First-principles data

Q: What does r²SCAN give for tetragonal sodium rhodium arsenide NaRh₂As₂ [I4/mmm, #139]?
A: The magnetic moment is 0.00 μB/formula unit.

Task: estimate the MS-B86bl result for MnPt5 [Cmmm].
Answer: magnetic moment 4.75 μB/formula unit

Task: estimate the r²SCAN result for rhombohedral lithium gallium tin fluoride LiGaSnF₆ [R3, #146].
Answer: magnetic moment 0.00 μB/formula unit

Task: estimate the PBE+U result for monoclinic lithium iron sulfide Li₂FeS₃ [C2/m, #12] (remark: another spin order may be lower).
Answer: magnetic moment 4.00 μB/formula unit

Q: What does r²SCAN give for cubic intermetallic La₃Ir₄Ga₄ [I-43m, #217]?
A: The magnetic moment is 0.00 μB/formula unit.

Q: What does r²SCAN give for hexagonal Na₃Sb [P6₃/mmc, #194]?
A: The magnetic moment is 0.00 μB/formula unit.

Q: What does r²SCAN give for hexagonal chromium technetium carbide Cr₃Tc₂C₄ [P6₃/mmc, #194]?
A: The magnetic moment is 0.00 μB/formula unit.

Task: estimate the rev-vdW-DF2 result for orthorhombic tungsten vanadium tantalum sulfide W₂VTaS₈ [Imm2, #44] (remark: another spin order may be lower).
Answer: magnetic moment 1.14 μB/formula unit

Task: estimate the r²SCAN result for monoclinic indium sulfide In₆S₇ [P2₁/m, #11].
Answer: magnetic moment 0.00 μB/formula unit

Q: What does r²SCAN give for monoclinic lanthanum magnesium aluminum sulfide La₂MgAl₂S₇ [P2₁, #4]?
A: The magnetic moment is 0.00 μB/formula unit.

Q: What does PBE+D3 give for hexagonal intermetallic Co₂Al₅ [P6₃/mmc, #194]?
A: The magnetic moment is 0.00 μB/formula unit.

Q: What does r2SCAN+rVV10 give for tetragonal barium chromium sulfide BaCrS₂ [P4/nmm, #129] (remark: other calculations of this phase find no net moment)?
A: The magnetic moment is 4.0 μB/formula unit.